First-principles data

TlNiGaF6 (No. 149)
functional: optB88-vdW
magnetic moment: 0.2 μB/atom

BaMnO2Br (No. 63)
functional: r2SCAN+U
magnetic moment: 0.0 μB/atom

Co2Pt3Ni (No. 164), (0001) face, thickness t = 12.9 Å
functional: r2SCAN+rVV10
magnetic moment: 1.0 μB/atom

CdGaAsO (No. 148)
functional: r2SCAN+rVV10
magnetic moment: 0.0 μB/atom

MnPSe3 (manganese phosphorus triselenide) (No. 148)
functional: r2SCAN+rVV10
magnetic moment: 0.0 μB/atom

Ni3Au3Pd2 (No. 21)
functional: vdW-DF-cx
magnetic moment: 0.2 μB/atom

FeAl2Si2 (No. 12)
functional: r²SCAN
magnetic moment: 0.0 μB/atom

Sr2PbHf6O16 (R-3)
functional: HSE
magnetic moment: 0.0 μB/atom

Sc2VTe4 (No. 8)
functional: r2SCAN+rVV10
magnetic moment: 0.0 μB/atom

AgV2O6 (No. 2)
functional: HSE
remark: the magnetic order is undecided
magnetic moment: 0.1 μB/atom

ZrSn2O6 (No. 60)
functional: r2SCAN+rVV10
magnetic moment: 0.0 μB/atom

NaSrTa2O6 (R-3)
functional: GGA-PBEsol
magnetic moment: 0.0 μB/atom

Ti3Mn2Ir (P4/mmm)
functional: r²SCAN
magnetic moment: 0.1 μB/atom

MnNi2Ga (P4/mmm), on the lattice of MnIr2Ga
functional: BLYP
magnetic moment: 1.1 μB/atom
measured: unstrained MnNi2Ga (Fm-3m): saturation moment per atom = 1.04 μB

TiCo4Pt (No. 216)
functional: r2SCAN+SOC
remark: doubtful
magnetic moment: 1.1 μB/atom

Ti2CuAl3 (No. 166), (11-20) plane strained biaxially by +2.25%, remaining dimensions unchanged
functional: r²SCAN
magnetic moment: 0.3 μB/atom

Li4Ba2TlBi3 (No. 115)
functional: r2SCAN+rVV10
magnetic moment: 0.1 μB/atom

Mn4AlGe (No. 26)
functional: r²SCAN
magnetic moment: 0.0 μB/atom

YIr3Ga2 (P6/mmm)
functional: r²SCAN
magnetic moment: 0.0 μB/atom

FrMoCl6 (No. 15)
functional: r2SCAN+U+rVV10
magnetic moment: 0.1 μB/atom

Cd3(CO3)2 (P-1)
functional: r²SCAN
magnetic moment: 0.0 μB/atom

BaCaGe (No. 62)
functional: r²SCAN
magnetic moment: 0.0 μB/atom

Ba4Ir3O10 (No. 14)
functional: r²SCAN
remark: the magnetic order is undecided
magnetic moment: 0.1 μB/atom

K2HgAcF8 (No. 2)
functional: r²SCAN
magnetic moment: 0.1 μB/atom

Ba2Sn3O8 (No. 186)
functional: r²SCAN
magnetic moment: 0.0 μB/atom

Na3Tl3AgCl8 (No. 12)
functional: r2SCAN+rVV10
magnetic moment: 0.0 μB/atom

FeRuIr6 (No. 65)
functional: mBEEF
remark: not the ground state
magnetic moment: 0.4 μB/atom

VSe5 (No. 63), ferromagnetic
functional: rev-vdW-DF2
magnetic moment: 0.2 μB/atom

TiV12Al3 (Pmmm)
functional: r²SCAN
magnetic moment: 0.0 μB/atom

CrAl (Pm-3m)
functional: AM05
remark: not the ground state
magnetic moment: 1.3 μB/atom

BiSbSeBr (R-3m)
functional: r²SCAN
magnetic moment: 0.0 μB/atom

Yb3Ir4Ge13 (No. 223)
functional: r²SCAN
magnetic moment: 0.0 μB/atom